Computed values

Compound  Symmetry  Functional  Result
CuSi2BAs4  I-4  DFT (r2SCAN)  volume of the conventional unit cell 298.1 Å³; number of formula units Z 2; volume per atom 18.63 Å³
Ni2RuCuAl2  P-4m2  MACE-MPA-0 (machine-learned potential)  volume of the conventional unit cell (Z = 1) 92.51 Å³; volume per atom 15.42 Å³
In2GaAlS6  P-6m2  PBE+D3(BJ)  volume of the conventional unit cell 211.1 Å³; number of formula units Z 1
Zn4SeS3  R3m  DFT (r2SCAN)  volume of the conventional unit cell (hexagonal axes) 487.9 Å³; number of formula units Z 3
Heusler LiIrGa2  -  DFT-PBE  volume of the conventional unit cell (Z = 4) 226.2 Å³
LaTiAs2  P3  r2SCAN+rVV10  volume of the conventional unit cell (Z = 20) 1931 Å³
1T-TiSe2  P-3m1  r2SCAN+rVV10  volume of the conventional unit cell 66.23 Å³; number of formula units Z 1; volume per atom 22.08 Å³
YGaN2  P3m1  MACE-MPA-0 (machine-learned potential)  volume of the conventional unit cell (Z = 3) 146.5 Å³
Pt5InPb  P4/mmm  DFT (r2SCAN)  volume of the conventional unit cell (Z = 1) 126.5 Å³
ZnHfN2  R-3m  DFT (LDA)  volume of the conventional unit cell (hexagonal axes, 12 atoms) 128.3 Å³; volume per atom 10.70 Å³
Mn4AlSnBi3  Cm  DFT (r2SCAN)  volume of the conventional unit cell 409.0 Å³; number of atoms in the cell 18
Sc6As3Sb2Bi  C2/m  PET-MAD-S 1.6 (machine-learned potential)  volume of the conventional unit cell (24 atoms) 554.5 Å³
Cd2TiSnO6  P21/c  HSEsol  volume of the conventional unit cell 224.0 Å³; number of formula units Z 2
CuFeRu2O6  C2/m  r2SCAN+U  volume of the conventional unit cell 224.4 Å³; number of atoms in the cell 20
Ga2Zr6SO  Fm-3m  SevenNet-0 (machine-learned potential)  volume of the conventional unit cell (40 atoms) 785.2 Å³; volume per atom 19.63 Å³
RuCoAl2  P4/mmm  DFT (LDA)  volume of the conventional unit cell 48.09 Å³; number of formula units Z 1
MgZr(BO3)2  R-3  DFT (r2SCAN)  volume of the conventional unit cell (hexagonal axes) 296.7 Å³; number of formula units Z 3
ordered In0.75Al0.25P  R3m  PET-MAD-S 1.6 (machine-learned potential)  volume of the conventional unit cell (hexagonal axes, 24 atoms) 584.8 Å³
GeSbSe  C2/m  r2SCAN+rVV10  volume of the conventional unit cell 339.8 Å³; number of atoms in the cell 12; volume per atom 28.32 Å³
hafnium  Pm-3n  DFT-PBEsol  volume of the conventional unit cell 171.0 Å³; number of atoms in the cell 8; volume per atom 21.37 Å³
Y10Al3Bi3  P-62m  DFT (r2SCAN)  volume of the conventional unit cell 454.7 Å³; number of atoms in the cell 16
AsSeCl  C2/m  r2SCAN+D3(BJ)  volume of the conventional unit cell 293.9 Å³; number of formula units Z 4; volume per atom 24.49 Å³
CsLiAg2Br4  I222  PBE0  volume of the conventional unit cell 545.3 Å³; number of formula units Z 2
Rb2K2Sr3CaBi4  Fmm2  MACE-MPA-0+D3(BJ) (machine-learned potential)  volume of the conventional unit cell 2011 Å³; number of formula units Z 4